Calculated properties

Crystal  Space group  System  Method  Remark  Result
Co6 La1 Y2  P6/mmm, hexagonal  -  r²SCAN  -  shear elastic modulus 44.0 GPa; Young's modulus 115 GPa; negative ratio of transverse to axial strain 0.31; mass density 6.76 g/cm³; inverse volume compressibility 96.1 GPa; universal elastic anisotropy (AU) 0.28
As1 C2 In1 Nb4  P-6m2, hexagonal  -  r²SCAN  -  stiffness coefficient c11 300 GPa; stiffness coefficient c12 81.6 GPa; stiffness coefficient c13 150 GPa; stiffness coefficient c33 290 GPa; stiffness coefficient c44 131 GPa
O12 Tm6 U1  R-3, rhombohedral  Mg-on-Tm substitution  HSE06  4f levels left out  (-1/+1) level relative to the valence band maximum 1.18 eV; (-1/+1) level's depth below the conduction band minimum 2.54 eV
Cs1 I1 O6 Ru1  P312, trigonal  -  r²SCAN  -  volume per atom 17.8 Å^3/atom
La2YGa  P4/mmm  on the lattice of La2YSn  r²SCAN  -  avg. Fermi velocity vF 3.005 10⁵ m/s; unscreened plasma energy averaged over polarisation directions 3.176 eV; ωp (basal plane) 3.264 eV; c-axis Drude plasma frequency 2.994 eV; (ρλ)_avg over directions 18.47 10⁻¹⁶ Ω m²; (ρλ)_ab 18.11 10⁻¹⁶ Ω m²
C1 Y3(015) surface  Immm, orthorhombic  -  r2SCAN+rVV10  -  surface energy σ 1.13 J/m^2
cadmium telluromolybdate (CdMoTeO6)  P-421m, tetragonal  Mo-on-Te antisite defect  r2SCAN+rVV10 with HSE06 band edges  further charges may be stable  no. of unpaired electrons for defect charge +2 0.00; no. of unpaired electrons for defect charge +1 1; no. of unpaired electrons for defect charge 0 2; no. of unpaired electrons for defect charge -1 3
europium monosilicide (EuSi)  Cmcm, orthorhombic  -  r²SCAN  -  Eu-5d N(EF) per eV per Eu atom 0.44; Eu-4f N(EF) per eV per Eu atom 0.98; Si-3p N(EF) per eV per Si atom 0.17
As2 Cd1 O7 Pb1  P-1, triclinic  -  r²SCAN  -  E_hull 0.0 meV per atom; cohesive energy 4.12 eV per atom; mass density 6.29 g/cm³; formation energy with SOC -1.403 eV per atom
Ba2 Li3 N4 Ta1  C2/c, monoclinic  -  r²SCAN  without LO-TO splitting  maximum zone-center phonon frequency (no LO-TO splitting) 835 cm⁻¹
A15 V3Pd  Pm-3n, cubic  Mn-on-Pd substitution, substituted fraction x = 1/8  PBEsol  -  near-Fermi-level density of states (DOS, window half-width ≈ 0.4 eV) 1.214 states/eV per atom
RbSrBO3  P63/mmc  -  r²SCAN  -  shear elastic modulus 20 GPa; Young's modulus 55 GPa
SiSb4  R-3m  -  r2SCAN+rVV10  -  theoretical energy gap 0.00 eV
Al1 Ni5 Sc6  Cmmm, orthorhombic  -  r²SCAN  -  imaginary part of the interband dielectric function at 3 eV 13; imaginary part of the interband dielectric function at 5 eV 8.4
Ge1 Mo1 O2  R-3m, rhombohedral  -3% strain along [11-20], no Poisson relaxation  SevenNet-0 (machine-learned potential)  -  lowest ω_opt(Γ) (< 0 if imaginary) 67.30 cm⁻¹
Ta2GaC MAX phase  -  -  PBEsol  -  resistivity ρ at 300 K 17.8 μΩ-cm
TaCo3Zn2  P4/mmm  -  r²SCAN  doubtful  lowest ω_opt(Γ) (< 0 if imaginary) -219.4 cm⁻¹
Ga1 Ru1 Sr2  R3m, rhombohedral  at a pressure of 3 GPa  LDA  -  near-Fermi-level density of states (DOS, window half-width ≈ 0.2 eV) 0.854 states/eV per atom; avg. Fermi velocity vF 3.036 10⁵ m/s
As3 Ru2 Sb1  Pm, monoclinic  positive charge carriers (holes)  r2SCAN+SOC  The undoped crystal's own electrons and holes change the coefficient by 10 μV/K or more up to 10¹⁹ per cm³ at 600 K and up to 10²⁰ at 900 K, and the second set's often at heavier doping and lower temperature too. Those values hang on the gap, and on giving electrons and holes the same relaxation time. r2SCAN usually makes a gap too narrow. HSE06 gives these bands a gap of 0.64 eV  thermopower at 900 K for a doping level of 1e+18 cm⁻³ 35 μV K⁻¹; thermopower at 900 K for a doping level of 1e+19 cm⁻³ 74 μV K⁻¹; thermopower at 900 K for a doping level of 1e+20 cm⁻³ 255 μV K⁻¹; thermopower at 900 K for a doping level of 1e+21 cm⁻³ 162 μV K⁻¹
Ag2 Na1 Rb1 Se2  P-3m1, trigonal  -  TPSSh  -  theoretical energy gap 0.75 eV
Gd5 Pb3  P63/mcm, hexagonal  -  r²SCAN  -  magnetic moment 4.76 μ_B/atom
Ir7 Mg4 Si6  Im-3m, cubic  -  r²SCAN  -  perceptual lightness L* 70; a* 2; CIE b* 1; colour coordinate C* (CIELAB) 2
B2 Co3 V2  Cmmm, orthorhombic  -  r²SCAN  -  volume per atom 9.8 Å^3/atom
As1 Ga6 P5  C222, orthorhombic  uniaxial strain ε = +1.6% along [010]  r2SCANh  -  theoretical energy gap 2.17 eV